{"formula": "monoclinic Li3Cr2PuSe6", "sg": "#12", "xc": "DFT-r2SCAN", "effective valence band density of states (300 K) [cm⁻³]": 4.7e+19, "valence-band separation Ev1 − Ev2 within the VBM spin channel [eV]": 0.43, "energy spacing ΔE between the α- and β-spin valence-band tops [eV]": 1.17}
{"formula": "LaAlIrO6", "sg": "P-31c", "case": "at 300 K", "xc": "DFT-r2SCAN", "lattice heat conductivity [W m-1 K-1]": 4.8, "lattice thermal conductivity κl in the absence of isotopic disorder [W m-1 K-1]": 4.8, "lattice thermal conductivity including grain-boundary scattering (100 nm grains) [W m-1 K-1]": 3.6, "lattice thermal diffusivity αL [mm²/s]": 2.0, "CV [MJ/(m³ K)]": 2.39, "heat-capacity-weighted phonon–phonon linewidth in per cent of frequency": 1.5}
{"formula": "C5FeO5", "sg": "C2/c", "case": "at 1 GPa", "xc": "HSE06+BSE", "EX (lowest bright state) [eV]": 2.510}
{"formula": "FeGeSe", "sg": "P21/c", "xc": "DFT-r2SCAN", "zz component of the Se electric-field-gradient tensor in its principal axis system [×10²¹ V/m²]": 15.7, "ηQ(Se)": 0.44}
{"formula": "TiRhSn", "sg": "P63/mmc", "case": "on the lattice of TiRhGe", "xc": "DFT-r2SCAN", "mean nearest-neighbour distance [Å]": 2.567, "average distance from the Sn site to its 11 nearest neighbors [Å]": 2.723}
{"formula": "Mn2Fe", "sg": "I4/mmm", "xc": "DFT-r2SCAN", "maximum sphere-projected spin moment [Bohr magnetons]": 3.62}
{"formula": "Na2LiLaCl6", "sg": "R3", "xc": "DFT-HSE06", "calculated minimum direct band gap [eV]": 6.67, "calculated band gap including spin-orbit coupling [eV]": 6.55, "calculated smallest direct gap including spin–orbit coupling (SOC) [eV]": 6.66}
{"formula": "melt-quenched amorphous hafnium lanthanum silicon oxide (La/(Hf+La+Si) = 0.35, Si/(Hf+La+Si) = 0.09)", "xc": "r²SCAN+rVV10", "remark": "a learned potential made the glass", "electronic dielectric constant": 4.11, "static dielectric constant ε0": 23.5}
{"formula": "rhombohedral In6WO12", "sg": "#148", "xc": "r²SCANh", "εs": 35}
{"formula": "infinite-layer CaCuO2", "case": "N substituting for O, sublattice concentration 1/16", "xc": "SevenNet-0 (machine-learned potential)", "energy of substitution [eV]": 3.8}
{"formula": "tetragonal VCo8", "sg": "#139", "xc": "DFT-r2SCAN", "volume-normalized absorption cross section of a small nanosphere in water (400–700 nm) [μm²/μm³]": 11, "volume-normalized absorption cross section of a small nanosphere in water (700–1350 nm) [μm²/μm³]": 3.4}
{"formula": "NaCl (110) (Fm-3m)/CuBSe2 (101) (I-42d) heterojunction", "xc": "r²SCAN+rVV10 with HSE06 band edges", "VBO (film relative to the substrate) [eV]": -3.73, "CBO (film relative to the substrate) [eV]": 0.612}
{"formula": "rhombohedral Rh3ZnIn3", "sg": "#166", "xc": "DFT-r2SCAN", "lightness (L*)": 82, "CIELAB red-green coordinate a*": -1, "colour coordinate b*": 10, "CIELAB chroma C*": 10}
{"formula": "cubic Ba4AgSb3O12", "sg": "#229", "xc": "DFT-r2SCAN", "atomic volume [Å^3/atom]": 15}
{"formula": "Sr2SnGaSi", "sg": "Pm", "xc": "BEEF-vdW", "formation energy [eV/atom]": -0.5}
{"formula": "monoclinic Ag2AlTi2S6", "sg": "#12", "xc": "DFT-r2SCAN", "energy above hull (E_hull) [meV/atom]": 76, "cohesion energy [eV/atom]": 4.39, "mass density [g/cm3]": 4.08}
{"formula": "FeAl2Cl8", "sg": "C2/m", "xc": "r²SCAN+U+rVV10 shifted to the HSE06 gap", "zero-frequency electronic refractive index": 1.72, "clamped-ion dielectric permittivity ε(∞)": 2.94, "refractive index at a wavelength of 589 nm": 1.74, "optical birefringence (λ → ∞)": 0.047, "Δn(589 nm)": 0.050, "νd": 41}
{"formula": "orthorhombic AlSnAsO4", "sg": "#62", "xc": "r²SCAN+rVV10", "net magnetization [μB/atom]": 0.0}
{"formula": "monoclinic TlPaCl6", "sg": "#12", "xc": "r²SCAN+rVV10", "energy above hull (E_hull) [meV/atom]": 0.0, "cohesion energy [eV/atom]": 4.10, "mass density [g/cm3]": 4.45, "ΔEf with SOC [eV/atom]": -1.949}
{"formula": "cubic LaPtSb", "sg": "#216", "xc": "r²SCAN+rVV10", "closest La–Pt contact distance [Å]": 2.95, "closest Pt–Sb contact distance [Å]": 2.95}
{"formula": "tetragonal Ta3Pt4", "sg": "#139", "xc": "DFT-r2SCAN", "bulk modulus [GPa]": 258}
{"formula": "CaCe3Se2S2", "sg": "Pmm2", "case": "2 + 2 superlattice", "xc": "PET-OMat-S (machine-learned potential)", "atomic volume [Å^3/atom]": 25}
{"formula": "triclinic PdAuF6", "sg": "#2", "case": "for T = 300 K", "xc": "r²SCAN+rVV10", "median velocity of phonons carrying heat along the worst-conducting direction [km/s]": 1.3, "κ-weighted median phonon lifetime for transport along the least conductive direction [ps]": 5.3}
{"formula": "monoclinic Ba6La2Al4O15", "sg": "#13", "xc": "DFT-r2SCAN", "Ba 5p PDOS per atom integrated over occupied states": 5.9, "centre of gravity of the occupied Ba 5p states with respect to the top of the valence band [eV]": -10.62, "La 5d PDOS per atom integrated over occupied states": 1.3, "centre of gravity of the occupied La 5d states with respect to the top of the valence band [eV]": -2.14, "La 4f PDOS per atom integrated over occupied states": 0.3, "centre of gravity of the occupied La 4f states with respect to the top of the valence band [eV]": -1.16}
{"formula": "hexagonal chromium(III) metaphosphate", "sg": "#188", "xc": "r²SCAN+U", "bulk modulus [GPa]": 61}
{"formula": "monoclinic Ba5MnN5", "sg": "#12", "xc": "DFT-r2SCAN", "shear modulus of elasticity [GPa]": 17.8, "Young modulus [GPa]": 45.9, "Poisson ratio (ν)": 0.29, "mass density [g/cm3]": 4.97, "hydrostatic bulk modulus [GPa]": 35.2, "A^U": 1.4}
{"formula": "rhombohedral Cs4RbCuSb2", "sg": "#166", "xc": "r²SCAN+rVV10", "atomic volume [Å^3/atom]": 43}
{"formula": "K2AgCaCl5", "sg": "Cmc21", "xc": "r²SCAN+rVV10", "energy above hull (E_hull) [meV/atom]": 11, "cohesion energy [eV/atom]": 3.64, "mass density [g/cm3]": 2.83}
{"formula": "rhombohedral ZnMoN2", "sg": "#160", "xc": "DFT-r2SCAN", "calculated band gap Eg [eV]": 0.1}
{"formula": "cubic Pb2FeNbO6", "sg": "#225", "xc": "DFT-PBEsol", "remark": "not the ground state", "net magnetization [μB/atom]": 0.5}
{"formula": "monoclinic ZnCoTe3O8", "sg": "#5", "xc": "r²SCAN+U", "Pugh's ratio B/G": 2.08, "speed of sound (longitudinal) [km/s]": 3.92, "transverse sound velocity [km/s]": 2.12, "average sound velocity [km/s]": 2.37, "Debye temperature TD [K]": 288, "κph,min [W m-1 K-1]": 0.76}
{"formula": "orthorhombic KAl2(PO4)2F·4H2O", "sg": "#32", "xc": "r²SCAN+rVV10", "energy above hull (E_hull) [meV/atom]": 0.0, "cohesion energy [eV/atom]": 4.77, "mass density [g/cm3]": 2.53, "expt.": "density 2.44 g/cm³ (orthorhombic)"}